Calculated properties

| Crystal | Space group | Functional | Result |
|---|---|---|---|
| C11H12Cl2N6O | P-1, #2 | r2SCAN+rVV10 | energy above hull (E_hull) 250 meV/atom; cohesive energy per atom 4.76 eV per atom; density 1.65 g cm⁻³ |
| Cs4U(SCN)8 | P4/n, #85 | r2SCAN+rVV10 | energy above hull (E_hull) 139 meV/atom; cohesive energy per atom 5.04 eV per atom; density 2.68 g cm⁻³; formation enthalpy with spin-orbit coupling -0.426 eV per atom |